DFT results

Calculations on the CoSi$_{2}$(110)–arsenene monolayer interface with r2SCAN+rVV10 (remark: the sheet didn't stay whole) yield a unrelaxed work of separation of 1.584 J/m², a spacing of 2.309 Å, a work function of the contact of 5.074 eV and a change of vacuum level on adding the sheet of -0.770 eV.

With r2SCAN+rVV10, we obtain for the Pt$_{3}$Sn(111)–phosphorene monolayer interface (remark: the sheet didn't stay whole) a unrelaxed work of separation of 2.30 J/m², a spacing of 2.35 Å, a work function of the contact of 5.22 eV and a change of vacuum level on adding the sheet of -0.603 eV.

Calculations on the In(001)–MoSSe monolayer (Se side down) interface with r2SCAN+rVV10 yield a unrelaxed work of separation of 0.400 J/m², a spacing of 3.27 Å, a work function of the contact of 4.07 eV and a change of vacuum level on adding the sheet of 0.972 eV.

Calculations on monolayer SnSe on W(110) with r2SCAN+rVV10 (remark: the sheet didn't stay whole) yield a unrelaxed work of separation of 3.58 J/m², a work function of the contact of 4.97 eV and a change of vacuum level on adding the sheet of 0.209 eV.